Calculated properties

[PET-OMAD-S (machine-learned potential)] Al2 La1 N3 in P3̄m1: volume of the unit cell (Z = 1) = 66.05 Å³
[PBEsol] AuAlS2 in C2/c: conventional cell volume (16 atoms) = 297.1 Å³, volume per atom = 18.57 Å³
[rev-vdW-DF2] SnGe in R-3m: volume of the unit cell (hexagonal axes, 12 atoms) = 369.4 Å³
[PBEsol] Ag1 Cd1 Cu1 I4 in C2: unit-cell volume = 475.1 Å³, number of formula units Z = 2, volume per atom = 33.94 Å³
[r2SCAN] Al3 Ir1 Ni2 Y3 in P6̄2m: unit cell volume (Z = 1) = 167.3 Å³, volume per atom = 18.59 Å³
[r2SCAN] InAlAsBi in P-4m2: volume of the unit cell = 240.8 Å³, number of formula units Z = 2
[r2SCAN] B2 Co1 Os4 Sc2 W1 in P4/mbm: unit cell volume (Z = 2) = 263.0 Å³
[r2SCAN] Y2Rh3CuSi4 in P-4m2: unit cell volume = 163.4 Å³, number of formula units Z = 1, volume per atom = 16.34 Å³
[PBEsol] Al2 As1 Ga4 N2 P3 in P1: unit cell volume = 205.0 Å³, number of formula units Z = 1, volume per atom = 17.09 Å³
[r2SCAN+rVV10] HfZr2SnSe8 in C2/m: conventional cell volume (24 atoms) = 622.8 Å³
[SevenNet-0 (machine-learned potential)] Al1 N2 Sc1 in P4/mmm: conventional cell volume = 40.52 Å³, number of formula units Z = 1
[r2SCAN] Ba4Ge2N4Br2ICl in P1: unit cell volume = 408.0 Å³, number of formula units Z = 1
[r2SCAN] Ge3 Mo8 Si3 Ta1 V1 in C2: volume of the unit cell = 467.0 Å³, number of atoms in the cell = 32, volume per atom = 14.59 Å³
[rVV10] Se1 Sn1 Te7 Zr3 in Pm: unit-cell volume = 382.6 Å³, number of formula units Z = 1, volume per atom = 31.89 Å³
[r2SCAN] Co7 V1 in P6̄m2 (remark: doubtful): cell volume = 86.76 Å³, number of formula units Z = 1
[r2SCAN+U+rVV10] Cl2 I2 Mn1 Ti1 in C2/c: unit cell volume (Z = 4) = 702.0 Å³
[PET-OMAD-S (machine-learned potential)] Cs1 P1 S1 Se2 in Immm: unit-cell volume = 634.8 Å³, number of atoms in the cell = 20, volume per atom = 31.74 Å³
[PBEsol+D3(BJ)] MgZnGeSiAs4 in I-4: volume of the unit cell = 356.7 Å³, number of atoms in the cell = 16
[PBEsol] Ag1 As2 Au1 Mn2 in P4̄m2: volume of the conventional unit cell (Z = 1) = 99.89 Å³
[LDA] indium monotelluride in C2/m: cell volume = 240.7 Å³, number of atoms in the cell = 8, volume per atom = 30.09 Å³
[SCAN] Ge1 Hf1 Mg2 O6 in R3: conventional cell volume (hexagonal axes) = 311.7 Å³, number of atoms in the cell = 30
[SevenNet-0 (machine-learned potential)] rock salt germanium monosulfide: cell volume V = 161.7 Å³, number of formula units Z = 4
[r2SCAN] Ge3As4O12 in I-43d: cell volume V = 1157 Å³, number of atoms in the cell = 76
[r2SCAN] Ca1 In6 Rh1 in P4/mmm: cell volume V (Z = 1) = 199.7 Å³, volume per atom = 24.96 Å³